Simulation summary

Formula, Space group, Case, Method, Remark, Calculated widest gap near the Fermi level [eV], Calculated gap between filled and empty levels [eV], experiment
Ga₅Al₃As₆Sb₂, "Pm, #6", -, DFT-HSE06, -, 1.236, 1.236, -
rock-salt MgSe, "Fm3̄m, #225", "Ti dopant on a Mg site (TiMg), site fraction 1/16", HSEsol, "doubtful: the run may have ended in a false, metastable or unconverged electronic or spin state", 1.216, 0.773, "undoped MgSe (zinc blende, F-43m): band gap = 4.05 eV (300 K)"